Crystal	Space group	Functional	Result
AgYGaSn	Pmmm	r²SCAN+rVV10	volume of the conventional unit cell 84.57 Å³; number of atoms in the cell 4
Ta3Ni2Al4	C222	EAM (force field)	volume of the conventional unit cell 287.1 Å³; number of atoms in the cell 18
Ba2FeMoSe6	I4/m	PET-OMat-S (machine-learned potential)	volume of the conventional unit cell 519.5 Å³; number of atoms in the cell 20; volume per atom 25.98 Å³
V2Ru	P-3m1	MACE-MPA-0 (machine-learned potential)	volume of the conventional unit cell (6 atoms) 81.28 Å³; volume per atom 13.55 Å³
AgCuZnSiTeSe3	P1	HSE	volume of the conventional unit cell 194.7 Å³; number of formula units Z 1
PbGe2Br6	C2/m	rev-vdW-DF2	volume of the conventional unit cell (Z = 2) 570.2 Å³
KRbTl2O2	Cm	r²SCAN	volume of the conventional unit cell 296.6 Å³; number of atoms in the cell 12
Fe3Al2Si	P-3m1	GGA-PBEsol	volume of the conventional unit cell 65.71 Å³; number of formula units Z 1
EuGe6C8	Imm2	PBE+U	volume of the conventional unit cell (Z = 2) 424.8 Å³; volume per atom 14.16 Å³
NaBaAgGeSe4	I-4	GGA-PBEsol	volume of the conventional unit cell 428.8 Å³; number of formula units Z 2
BaSrBiTaO6	Cm	LC-ωPBE+SOC	volume of the conventional unit cell (Z = 2) 306.1 Å³
CaCd2La	Fm-3m	PET-OMAD-S (machine-learned potential)	volume of the conventional unit cell (16 atoms) 451.0 Å³
Pd4SiGe3	I4mm	PBE+rVV10L	volume of the conventional unit cell (16 atoms) 249.1 Å³
tantalum pentoxide (Ta2O5)	Pmm2	PET-OMAD-S+D3(BJ) (machine-learned potential)	volume of the conventional unit cell (Z = 2) 171.2 Å³
cadmium sulfate (CdSO4)	Cmcm	HSE	volume of the conventional unit cell (Z = 4) 322.8 Å³
MgZnSe2	R3m	GGA-PBEsol	volume of the conventional unit cell (hexagonal axes, 12 atoms) 290.4 Å³
RuPN	Pmn21	MACE-MPA-0 (machine-learned potential)	volume of the conventional unit cell 71.28 Å³; number of formula units Z 2
HfZrTaN3	C2/c	r²SCAN+rVV10	volume of the conventional unit cell 271.5 Å³; number of formula units Z 4
PbLa2TiO6	R-3	MACE-MPA-0 (machine-learned potential)	volume of the conventional unit cell (hexagonal axes, Z = 3) 460.4 Å³; volume per atom 15.35 Å³
gallium (Ga)	R-3m	GGA-PBEsol	volume of the conventional unit cell (hexagonal axes, 36 atoms) 776.3 Å³
Ta3Nb2Mo	Cmmm	r²SCAN	volume of the conventional unit cell (Z = 2) 210.8 Å³
MgZrIr2	P4/mmm	r²SCAN	volume of the conventional unit cell 64.96 Å³; number of formula units Z 1
cubic cesium zirconium iodide	-	r²SCAN+rVV10	volume of the conventional unit cell (Z = 4) 1562 Å³
RbF2	I4/mmm	r²SCAN	volume of the conventional unit cell (6 atoms) 112.2 Å³